DFT results

compound  symmetry  functional  largest atomic moment [μB]  magnetisation [T]  lead of parallel spins over the best other order [meV per magnetic atom]
GeMn2NiO6  R3  r2SCAN+U  4.05  0.72  -26.8